First-principles data

Formula, Symmetry, Theory, Result
Cs3Ag3Sb2, "R-3m, rhombohedral", r²SCAN+rVV10, total spin moment 0.00 μB per formula unit
SrBeO2, "I-42d, tetragonal", DFT-PBE, magnetic moment per formula unit 0.00 μB
Sc3AgC, "I4/mcm, tetragonal", DFT (r2SCAN), total magnetic moment 0.28 μB per formula unit
V3P, I-4, DFT (r2SCAN), net magnetic moment 0.00 μB/formula unit